Task: estimate the rev-vdW-DF2 result for ordered W0.75Mo0.25Se1.5Te0.5 (P-6m2).
Answer: conventional cell volume (12 atoms) 260.5 Å³ and volume per atom 21.71 Å³

Task: estimate the PET-OMat-S (machine-learned potential) result for ordered Hf0.5Zr0.5O2 (P-4m2).
Answer: conventional cell volume 68.40 Å³ and number of atoms in the cell 6

Q: What does PET-MAD-S 1.6 (machine-learned potential) give for Sn2F3Br (Cmcm)?
A: The conventional cell volume is 511.0 Å³ and the number of formula units Z is 4.

Task: estimate the SevenNet-l3i5 (machine-learned potential) result for ordered Cd1.5Zn0.5SnO4 (Pm).
Answer: conventional cell volume (14 atoms) 179.9 Å³

Q: What does DFT-r2SCAN give for LaCuGeN (P4/nmm)?
A: The conventional cell volume is 132.5 Å³ and the number of formula units Z is 2.

Q: What does DFT-PBEsol give for Na4C4PN3 (Fmm2)?
A: The conventional cell volume is 847.7 Å³ and the number of formula units Z is 4.

Task: estimate the DFT-r2SCAN result for MgTiIrIn (F-43m).
Answer: conventional cell volume 265.0 Å³ and number of formula units Z 4

Q: What does DFT-PBEsol give for Pt6CuAgZn (Fmm2)?
A: The conventional cell volume (Z = 4) is 524.9 Å³ and the volume per atom is 14.58 Å³.

Task: estimate the r2SCAN+D3(BJ) result for AlTe (Fm-3m).
Answer: conventional cell volume (8 atoms) 195.0 Å³ and volume per atom 24.37 Å³

Task: estimate the DFT-r2SCAN result for Rb2Cu2Mn2Te3S (C2) (remark: not the ground state).
Answer: conventional cell volume 552.3 Å³ and number of formula units Z 2

Q: What does PET-OMat-S (machine-learned potential) give for Ga2Al2PAs3 (Fmm2)?
A: The conventional cell volume (32 atoms) is 733.5 Å³.

Task: estimate the DFT-PBEsol result for Hg2Sn2S3Te (P4mm).
Answer: conventional cell volume 192.8 Å³, number of atoms in the cell 8 and volume per atom 24.09 Å³

Task: estimate the DFT-r2SCAN result for FeAl2S4 (I-4).
Answer: conventional cell volume (Z = 2) 295.8 Å³

Q: What does DFT-r2SCAN give for CoCu4 (R-3m)?
A: The conventional cell volume (hexagonal axes, Z = 3) is 170.4 Å³ and the volume per atom is 11.36 Å³.

Task: estimate the DFT-r2SCAN result for Cu2SnS3 (Cc).
Answer: conventional cell volume (24 atoms) 479.5 Å³

Task: estimate the DFT-HSE06 result for α-Hf.
Answer: conventional cell volume (2 atoms) 45.56 Å³ and volume per atom 22.78 Å³